DFT results

Within r²SCAN with spin–orbit coupling, Ti3Te2Se2 in C2/m is found to have a magnetic polarization J (spin only) of 0.07 T.
Within r²SCAN with spin–orbit coupling, Ag1 Mn4 Ti5 in P4/mmm is found to have a magnetic polarization J (spin only) of 0.17 T.
Within r²SCAN with spin–orbit coupling, Fe4 Mn1 Sc1 in F-43m is found to have a magnetic polarization J (spin only) of 1.80 T.
Within r²SCAN with spin–orbit coupling, Cd1 Ni4 Y1 in F-43m is found to have a magnetic polarization J (spin only) of 0.10 T.
B1 Fe1 Ni1 in Pnma was studied in r²SCAN with spin–orbit coupling, where its magnetic polarization J (spin only) equals 1.21 T.